First-principles data

MgCd3Zn3Se7 (R3m, No. 160); PBEsol; conventional cell volume (hexagonal axes, Z = 3): 1062 Å³; volume per atom: 25.29 Å³
NaSi2N3 (Cmc21); r²SCAN+rVV10; volume of the unit cell: 251.8 Å³; number of atoms in the cell: 24
Ba2CrRuO6 (P-3m1, No. 164); r2SCAN; volume of the conventional unit cell: 141.7 Å³; number of formula units Z: 1
InAlPAs (Pmm2, No. 25); MACE-MPA-0+D3(BJ) (machine-learned potential); cell volume V (4 atoms): 96.20 Å³; volume per atom: 24.05 Å³
Rb2LiPO4 (Cmc2_1, No. 36); r2SCAN; unit cell volume (Z = 4): 498.2 Å³
POF3 (R3m); HSE06+D3; unit cell volume (hexagonal axes, 15 atoms): 249.4 Å³
NaLiSn2I6 (R3, No. 146); HISS+SOC; cell volume (hexagonal axes, 30 atoms): 1196 Å³
full-Heusler Fe2TaGa; r2SCAN; unit cell volume (Z = 4): 213.0 Å³
TaMoB (Cmcm, No. 63); SevenNet-0 (machine-learned potential); conventional cell volume: 155.3 Å³; number of formula units Z: 4
Ba2SH2 (P-3m1, No. 164); PBEsol; cell volume V: 123.8 Å³; number of atoms in the cell: 5; volume per atom: 24.76 Å³
SnSi2C3 (I-4m2); PBEsol; conventional cell volume (Z = 2): 144.3 Å³
TiCu5 (Cmmm, No. 65); HSE06; unit-cell volume: 153.2 Å³; number of atoms in the cell: 12
Mg2Zn2S3Se (P3m1); PET-OMat-S (machine-learned potential); unit cell volume: 180.0 Å³; number of formula units Z: 1
InB2As2P (P3m1, No. 156); PET-OMat-S (machine-learned potential); unit cell volume: 211.3 Å³; number of formula units Z: 2
Rb2KIrF6 (Fm-3m, No. 225); ωB97X; volume of the unit cell (40 atoms): 726.1 Å³
Pd4Cu3Ga (Pmmm, No. 47); PBEsol; volume of the unit cell: 105.7 Å³; number of atoms in the cell: 8; volume per atom: 13.21 Å³
ZrMoS3Te (P3m1, No. 156); r²SCAN+rVV10; unit cell volume (6 atoms): 132.7 Å³
Mn2Al (I4/mmm, No. 139); r²SCAN+rVV10; conventional cell volume (6 atoms): 79.98 Å³
Ag3Au5S4 (R-3m, No. 166); PBEsol; cell volume V (hexagonal axes): 874.4 Å³; number of formula units Z: 3
La3Cu2Au (P-3m1, No. 164); r2SCAN; volume of the unit cell (Z = 1): 152.0 Å³
SrSc2TiS6 (R-3, No. 148); r2SCAN; cell volume (hexagonal axes): 733.8 Å³; number of formula units Z: 3
GaSn2Sb (I-42d); r²SCAN+rVV10; unit cell volume (16 atoms): 509.6 Å³
TlI-type AgCl; HSEsol; unit cell volume (8 atoms): 157.8 Å³
In6SbAs4P (Cm, No. 8); PBEsol; unit cell volume: 688.6 Å³; number of formula units Z: 2; volume per atom: 28.69 Å³